First-principles data

Y8SnBi3Te4 [R-3m], 119Sn Mössbauer spectrum / r²SCAN+rVV10 / Sn isomer shift δ (vs. CaSnO₃ or SnO₂) 1.83 mm/s / Sn quadrupole splitting -0.10 mm/s / zz component of the Sn electric-field-gradient tensor in its principal axis system 1.24 ×10²¹ V/m² / Sn quadrupolar asymmetry parameter η_Q 0.00
O8 Ru1 Sn1 Sr4 [#123], 119Sn nuclear gamma resonance (NGR) spectrum / r2SCAN / Sn isomer shift δ (vs. CaSnO₃ or SnO₂) 0.01 mm/s / Sn quadrupole splitting 0.00 mm/s / zz component of the Sn electric-field-gradient tensor in its principal axis system -0.006 ×10²¹ V/m² / Sn quadrupolar asymmetry parameter η_Q 0.00
Sb1 Sn2 Ti8 [#12], 119Sn nuclear gamma resonance (NGR) spectrum / r2SCAN / Sn isomer shift δ (vs. CaSnO₃ or SnO₂) 1.58 mm/s / Sn quadrupole splitting -0.39 mm/s / zz component of the Sn electric-field-gradient tensor in its principal axis system 4.72 ×10²¹ V/m² / Sn quadrupolar asymmetry parameter η_Q 0.14
Ti2Rh5Sn [Pbam], 119Sn Mössbauer spectrum / r2SCAN / Sn isomer shift δ (vs. CaSnO₃ or SnO₂) 1.31 mm/s / Sn quadrupole splitting -0.40 mm/s / zz component of the Sn electric-field-gradient tensor in its principal axis system 4.78 ×10²¹ V/m² / Sn quadrupolar asymmetry parameter η_Q 0.33